Simulation summary

| compound | symmetry | method | result |
|---|---|---|---|
| WZ GaAs | - | r²SCAN+rVV10 | unit-cell volume 90.00 Å³; number of atoms in the cell 4 |
| C6 Hf2 Nb1 Ta3 | P$\bar{3}$m1 | r2SCAN | unit cell volume (12 atoms) 138.5 Å³; volume per atom 11.54 Å³ |
| K2Sb2STe3 | P1 | PBEsol | cell volume V 284.8 Å³; number of formula units Z 1 |
| Hf1 Pt2 Ru2 Sb4 Ti3 | C2 | HSE06 | cell volume (24 atoms) 468.7 Å³ |
| Al3 Lu1 Rh4 | Cmmm | r2SCAN | cell volume V 232.6 Å³; number of formula units Z 2 |
| Ca3WO6 | P21/c | PBE+D3 | volume of the conventional unit cell 257.0 Å³; number of formula units Z 2; volume per atom 12.85 Å³ |
| In2 S1 | R$\bar{3}$m | HSEsol | conventional cell volume (hexagonal axes, Z = 6) 434.3 Å³ |
| Cu2HgGeTe4 | Fmm2 | r2SCAN | cell volume (Z = 4) 918.0 Å³; volume per atom 28.69 Å³ |
| O13 S4 Sr1 | C2/c | r²SCAN+rVV10 | unit cell volume (Z = 4) 1043 Å³ |
| B4 Li1 Sn2 | Amm2 | LDA | conventional cell volume (Z = 2) 214.6 Å³ |
| C3 Mo1 Nb1 Ta1 | I4mm | MACE-MPA-0 (machine-learned potential) | unit cell volume (Z = 2) 133.3 Å³; volume per atom 11.11 Å³ |
| B2 MnZn | - | PBE | cell volume (2 atoms) 27.61 Å³; volume per atom 13.80 Å³ |
| NaClF | I4/mmm | PET-MAD-S 1.6 (machine-learned potential) | cell volume V (Z = 4) 204.4 Å³ |
| S1 Te5 Zn6 | P3m1 | r2SCAN | unit-cell volume 324.4 Å³; number of atoms in the cell 12 |
| NaBaZrSbO6 | P4/nmm | r2SCAN | conventional cell volume (Z = 2) 270.2 Å³ |
| As1 I1 La1 Na1 | P4/mmm | PBE+D3 | unit-cell volume 122.2 Å³; number of atoms in the cell 4 |